First-principles data

When rhombohedral CsNa2LaI6 [No. 146] is calculated with r²SCAN+D3(BJ) (remark: doubtful), the reciprocal of the direction-averaged inverse hole effective mass is 1.856 m_e.

We ran r²SCAN+rVV10 on monoclinic SrCaAl4O8 [No. 6] (remark: doubtful) and found that its reciprocal of the direction-averaged inverse hole effective mass is 1.049 m_e.

We ran LDA on monoclinic LiSeAsS [No. 8] (under biaxial strain of +1% in the (100) plane) and found that its reciprocal of the direction-averaged inverse hole effective mass is 0.197 m_e, its median of the optical transition energies is 1.080 eV, its E(ε) − E(0) is 0.986 meV atom⁻¹ and its direction-averaged in-plane stress σip (positive for tension) is 1.058 GPa.

We ran r2SCAN on rhombohedral Y3AlO6 [No. 146] (external pressure of 12 GPa) (remark: doubtful) and found that its reciprocal of the direction-averaged inverse hole effective mass is 1.247 m_e.

We ran LDA on monoclinic AuI [No. 12] (remark: doubtful) and found that its reciprocal of the direction-averaged inverse hole effective mass is 0.571 m_e.

When Na2ScGaS4 [I-4] is calculated with r²SCAN+D3(BJ) (remark: doubtful), the reciprocal of the direction-averaged inverse hole effective mass is 3.167 m_e.

When tetragonal NaCuHgSiS4 [No. 82] is calculated with LDA, the reciprocal of the direction-averaged inverse hole effective mass is 1.402 m_e, the arithmetic mean of the Voigt and Reuss shear moduli is 15.94 GPa, the Hill Young's modulus EH is 44.54 GPa, the second-order elastic constant C11 is 89.53 GPa and the second-order elastic constant C12 is 64.59 GPa.

We ran HSE06 on CsRb3Pb4Br12 [Im-3m] and found that its reciprocal of the direction-averaged inverse hole effective mass is 0.171 m_e.

When Si2C3 [C2/m] (+1% uniaxial strain along [100]) is calculated with r2SCAN, the reciprocal of the direction-averaged inverse hole effective mass is 0.412 m_e, the E(ε) − E(0) is 1.135 meV atom⁻¹ and the uniaxial tensile stress (negative in compression) is 3.700 GPa.

When W2SeSTe2 [Pm] is calculated with GLLB-SC, the reciprocal of the direction-averaged inverse hole effective mass is 0.932 m_e.

When tetragonal CeSnO4 [No. 123] (1/1 superlattice) is calculated with PBEsol (remark: doubtful), the reciprocal of the direction-averaged inverse hole effective mass is 1.377 m_e.

When rhombohedral TlCuAgInCl6 [No. 146] is calculated with PBEsol (remark: doubtful), the reciprocal of the direction-averaged inverse hole effective mass is 2.072 m_e.

We ran r2SCAN on trigonal Ag2ScAlO4 [No. 164] (1/1 superlattice) (remark: doubtful) and found that its reciprocal of the direction-averaged inverse hole effective mass is 0.802 m_e.

When orthorhombic GaB4As4Sb [No. 44] is calculated with r2SCAN, the reciprocal of the direction-averaged inverse hole effective mass is 0.217 m_e.

When tetragonal Ga2STe2 [No. 109] is calculated with PBEsol, the reciprocal of the direction-averaged inverse hole effective mass is 0.249 m_e.

We ran r2SCAN on Au2HgSnSSe3 [Cm] and found that its reciprocal of the direction-averaged inverse hole effective mass is 0.492 m_e.